Simulation summary

## YMg2Pd3 [P4/mmm, no. 123]
DFT (r2SCAN) results
unit cell volume (6 atoms): 106.3 Å³

## Sc2S3 [Immm, no. 71]
DFT-LDA results
unit cell volume (Z = 2): 200.4 Å³

## Fe2Ni5Rh [Pbam]
DFT (r2SCAN) results
unit cell volume: 181.9 Å³
number of formula units Z: 2
volume per atom: 11.37 Å³

## Ca2ZrCrC2N2 [P63/mmc, no. 194]
DFT (r2SCAN) results
unit cell volume: 201.6 Å³
number of formula units Z: 2

## BiP3Se2Te4 [Imm2, no. 44]
PET-OMAD-S (machine-learned potential) results
unit cell volume: 485.6 Å³
number of atoms in the cell: 20
volume per atom: 24.28 Å³

## CuBi [P63/m]
optB86b-vdW results
unit cell volume: 272.5 Å³
number of formula units Z: 6

## VCrMnGe [F-43m]
SOGGA results
remark: doubtful
unit cell volume: 189.9 Å³
number of atoms in the cell: 16

## Cr3Fe4 [C2/m, no. 12]
MEAM (force field) results
unit cell volume: 165.4 Å³
number of formula units Z: 2

## Ti2In2N [R-3m, no. 166]
r²SCAN+SOC results
unit cell volume (hexagonal axes): 246.5 Å³
number of formula units Z: 3

## CaCo2SiSn [I4mm, no. 107]
HISS results
unit cell volume (Z = 2): 168.4 Å³

## WMoS3Se [P3m1, no. 156]
MACE-MPA-0+D3(BJ) (machine-learned potential) results
unit cell volume (6 atoms): 110.4 Å³

## Sn2Se3S [Cm, no. 8]
DFT-LDA results
unit cell volume (12 atoms): 284.8 Å³

## CsCuCoF6 [C2/c, no. 15]
r²SCAN+U results
unit cell volume (36 atoms): 549.4 Å³

## Cu2O(SO4) [C2/m]
revPBE+D3 results
unit cell volume (32 atoms): 387.2 Å³
volume per atom: 12.10 Å³

## Ca2AuAg [P4/mmm, no. 123]
HISS+SOC results
unit cell volume: 100.7 Å³
number of atoms in the cell: 4

## AuInSn [F-43m]
RPBE results
unit cell volume: 311.6 Å³
number of formula units Z: 4